DFT results

GGA-PBEsol predicts that Nb3Au2 [I4/mmm] (-1.2% biaxial strain in the (001) plane) (remark: without LO-TO splitting) has a highest phonon wavenumber at q = 0 (without LO–TO splitting) of 250 cm-1.
BEEF-vdW predicts that A15 W (+1% uniaxial strain along [110]) (remark: without LO-TO splitting) has a highest phonon wavenumber at q = 0 (without LO–TO splitting) of 246 cm-1.
GGA-PBEsol predicts that PbAg2SiSTe3 [#8] (remark: without LO-TO splitting) has a highest phonon wavenumber at q = 0 (without LO–TO splitting) of 476 cm-1.
PET-OMat-S (machine-learned potential) gives CoFe6Ni7 [P4/mmm] (remark: without LO-TO splitting) a highest phonon wavenumber at q = 0 (without LO–TO splitting) of 283 cm-1.
GGA-PBEsol predicts that D019 Fe3Ga [#194] (+0.8% biaxial strain in the (10-10) plane) (remark: without LO-TO splitting) has a highest phonon wavenumber at q = 0 (without LO–TO splitting) of 303 cm-1.
r²SCAN predicts that BaBiGaO4 [#11] (remark: without LO-TO splitting) has a highest phonon wavenumber at q = 0 (without LO–TO splitting) of 679 cm-1.
GFN1-xTB (tight binding) gives 3R-NbSe2 (remark: doubtful: it relaxed to a cell whose proportions differ from the given one's by over 8%; without LO-TO splitting) a highest phonon wavenumber at q = 0 (without LO–TO splitting) of 266 cm-1.
r2SCAN+U+rVV10 gives VBr3 [#2] (remark: without LO-TO splitting) a highest phonon wavenumber at q = 0 (without LO–TO splitting) of 300 cm-1.
r²SCAN predicts that LaZrF7 [#4] (remark: without LO-TO splitting) has a highest phonon wavenumber at q = 0 (without LO–TO splitting) of 620 cm-1.
r2SCAN+rVV10 predicts that HgCdTe2 [R3m] (remark: without LO-TO splitting) has a highest phonon wavenumber at q = 0 (without LO–TO splitting) of 144 cm-1.
r2SCAN+U gives BaMgCrF7 [#14] (remark: without LO-TO splitting) a highest phonon wavenumber at q = 0 (without LO–TO splitting) of 621 cm-1.
PET-MAD-S 1.6 (machine-learned potential) gives Y2Se3 [R-3c] (remark: without LO-TO splitting) a highest phonon wavenumber at q = 0 (without LO–TO splitting) of 203 cm-1.
r²SCAN gives SrYbSi4N7 [#186] (remark: without LO-TO splitting) a highest phonon wavenumber at q = 0 (without LO–TO splitting) of 1058 cm-1.
PET-OMat-S (machine-learned potential) predicts that TiTa2Ru [F-43m] (at 9 GPa) (remark: without LO-TO splitting) has a highest phonon wavenumber at q = 0 (without LO–TO splitting) of 259 cm-1.
GGA-PBEsol predicts that Hg2Zn3S4Se [Cm] (remark: without LO-TO splitting) has a highest phonon wavenumber at q = 0 (without LO–TO splitting) of 324 cm-1.
SevenNet-l3i5 (machine-learned potential) gives Sr2ZrTiN4 [#99] (remark: without LO-TO splitting) a highest phonon wavenumber at q = 0 (without LO–TO splitting) of 771 cm-1.